Simulation summary

r²SCAN gives CaInAl (Pnma) a volume of the conventional unit cell of 296.9 Å³, a number of formula units Z of 4 and a volume per atom of 24.74 Å³.
r²SCAN predicts that La2PtZn4Ga3 (P-4m2) has a volume of the unit cell of 194.5 Å³, a number of formula units Z of 1 and a volume per atom of 19.45 Å³.
PET-OMAD-S (machine-learned potential) predicts that GaAl2B2As5 (Imm2) has a cell volume (Z = 2) of 376.2 Å³.
PBEsol gives Sn3Zn3SeTe5 (P2/m) a unit cell volume (12 atoms) of 310.4 Å³ and a volume per atom of 25.86 Å³.